Calculated properties

According to HSE06, LaTaO4 in I41/a has a conventional cell volume of 338.4 Å³ and a number of formula units Z of 4.

At the HSE06+D3(BJ) level, ZrTiTe4 in P2/m shows a conventional cell volume of 156.5 Å³ and a number of formula units Z of 1.

According to r2SCAN+SOC, Pd2Pt2Ge in Pm has a conventional cell volume of 79.57 Å³ and a number of atoms in the cell of 5.

According to r2SCAN, HfMo2N3 in P63/mmc has a conventional cell volume (12 atoms) of 126.8 Å³.

According to r2SCAN, AgIn2AsS2 in P-4m2 has a conventional cell volume of 310.4 Å³ and a number of formula units Z of 2.

According to HSE06+D3, strontium metatantalate in Pnma has a conventional cell volume (Z = 4) of 462.6 Å³.

At the EAM (force field) level, TiMoCu in P4/nmm shows a conventional cell volume (Z = 2) of 91.03 Å³.

According to PBEsol, La4AuGa in P4/mmm has a conventional cell volume of 164.8 Å³ and a number of formula units Z of 1.

According to r2SCAN, Cs3Tl2Sn4 in Immm has a conventional cell volume (Z = 4) of 1555 Å³.

At the SevenNet-l3i5 (machine-learned potential) level, Cs2CeIBr5 in Cm shows a conventional cell volume (18 atoms) of 779.9 Å³.

According to r2SCAN, rocksalt nickelous oxide has a conventional cell volume (Z = 4) of 72.16 Å³.

According to r2SCAN+U, Co2MnGa2O8 in C2/m has a conventional cell volume (Z = 2) of 265.2 Å³.

At the r2SCAN+rVV10 level, KNbMoO6 in Cc shows a conventional cell volume of 566.6 Å³, a number of atoms in the cell of 36 and a volume per atom of 15.74 Å³.

According to r2SCAN, GaTaSe4 in P2/c has a conventional cell volume of 305.3 Å³ and a number of atoms in the cell of 12.

According to r2SCAN, RbMgAlP2 in P21/c has a conventional cell volume of 490.8 Å³ and a number of formula units Z of 4.

According to MACE-MPA-0 (machine-learned potential), MgIn2SiO6 in R-3 has a conventional cell volume (hexagonal axes) of 318.0 Å³ and a number of formula units Z of 3.